DFT results

## Hg6S5Se (R3m)
Stillinger-Weber (force field) results
volume: 25.6 Å³ per atom

## monoclinic silicon pyrophosphate, electron carriers
r2SCAN + spin-orbit coupling results
highest power factor over relaxation time (300 K): 3.0 ×10¹⁰ W/(m K² s)
highest power factor over relaxation time (600 K): 7.9 ×10¹⁰ W/(m K² s)
highest power factor over relaxation time (900 K): 13 ×10¹⁰ W/(m K² s)

## CuZnAs (F-43m)
DFT-LDA results
density of states within about 0.2 eV of the Fermi level: 0.256 states/eV per atom
mean Fermi velocity: 8.444 10⁵ m/s

## MgHgTe2 (P-4m2)
r2SCAN+rVV10 results
nearest neighbours (Mg–Te): 2.78 Å
nearest neighbours (Hg–Te): 2.83 Å

## film of crystalline HfN on HfSiO4, with 7 O/nm² at the interface
r2SCAN meta-GGA results
remark: a learned potential made the glass; this method failed its lab check
effective work function: 4.375 eV

## Sc2Ir (I4/mcm)
DFT (PBEsol) results
density of states within about 0.2 eV of the Fermi level: 1.171 states/eV per atom

## SrHN (Cmcm)
TASK results
calculated band gap: 3.08 eV

## Au2Ga2Te3Se (C2)
r2SCAN+rVV10 results
formation energy: -0.25 eV per atom

## BaZnCl4 (001) surface (Pbcn), 6.8 Å thick layer
HSE12 results
remark: doubtful: it includes the strain energy of another functional's geometry
surface energy: 0.13 J/m²

## Y3GaC3 (Pmma)
r2SCAN meta-GGA results
formation energy: -0.54 eV per atom

## gallium(III) oxide (Pbcn), Cl replacing O, 8d (0.15, 0.39, 0.4), at the defect's most favourable chemical potentials
r2SCAN with HSE06 band edges results
remark: further charges may be stable
formation energy with Fermi level at valence band top (charge 0): 3.96 eV

## MgNiP (P4/nmm)
SCAN results
volume: 13.8 Å³ per atom

## Cd0.893Mg0.107SiAs2 (I-42d), random alloy
HSE06 hybrid DFT results
calculated band gap with spin-orbit coupling: 1.49 eV

## orthorhombic bismuth metasilicate (Cmc2_1), -0.5% (100) biaxial strain
DFT (PBEsol) results
lowest optical phonon at the zone centre (negative if imaginary): 60.04 cm⁻¹
mean electronic relative permittivity: 5.027
long-wavelength refractive index (mean over directions): 2.242

## GeS (P21/m)
r2SCAN+rVV10 results
energy above hull: 50 meV/atom
cohesive energy: 3.82 eV/atom
density: 4.03 g/cm³
measured: GeS (Pnma): cohesive energy = 715 kJ/mol (heats of formation); GeS (amorphous): density = 3.31 g/cm³

## FeRuRh2 (P4/mmm)
r2SCAN meta-GGA results
width of hyperbolic range: 0.00 eV
mean interband ε2 from 800 to 2500 nm: 97